First-principles data

| formula | space group | functional | result | experiment |
|---|---|---|---|---|
| LaNi2Ge2 | I4/mmm | r²SCAN | rate of change of the top mode's frequency with pressure 3.0 cm-1/GPa; mode Grüneisen parameter γ(ω_max) 1.42; smallest Gruneisen parameter of phonon modes at 50 cm-1 and above 1.38; volumetric elastic modulus 111 GPa | - |
| La2Bi | I4/mmm | r²SCAN+rVV10 | rate of change of the top mode's frequency with pressure 5.1 cm-1/GPa; mode Grüneisen parameter γ(ω_max) 2.20; smallest Gruneisen parameter of phonon modes at 50 cm-1 and above -0.3; volumetric elastic modulus 49 GPa | - |
| MgRu2O8 | P1 | r²SCAN+rVV10 | rate of change of the top mode's frequency with pressure -1.8 cm-1/GPa; mode Grüneisen parameter γ(ω_max) -0.02; smallest Gruneisen parameter of phonon modes at 50 cm-1 and above -0.38; volumetric elastic modulus 12 GPa | - |
| ZrVSi | P4/nmm | r²SCAN | rate of change of the top mode's frequency with pressure 3.5 cm-1/GPa; mode Grüneisen parameter γ(ω_max) 1.42; volumetric elastic modulus 153 GPa | - |
| half-Heusler HfPdSn | F-43m | r²SCAN | rate of change of the top mode's frequency with pressure 2.7 cm-1/GPa; mode Grüneisen parameter γ(ω_max) 1.92; smallest Gruneisen parameter of phonon modes at 50 cm-1 and above 1.92; volumetric elastic modulus 135 GPa | - |
| kyanite (Al2SiO5) | - | r²SCAN | rate of change of the top mode's frequency with pressure 4.0 cm-1/GPa; mode Grüneisen parameter γ(ω_max) 0.75; smallest Gruneisen parameter of phonon modes at 50 cm-1 and above 0.66; volumetric elastic modulus 191 GPa | bulk modulus 193 GPa (kyanite, with K' = 4) |
| HfGeO4 | I41/a | r²SCAN | rate of change of the top mode's frequency with pressure 4.0 cm-1/GPa; mode Grüneisen parameter γ(ω_max) 1.16; smallest Gruneisen parameter of phonon modes at 50 cm-1 and above -0.33; volumetric elastic modulus 236 GPa | bulk modulus 242 GPa |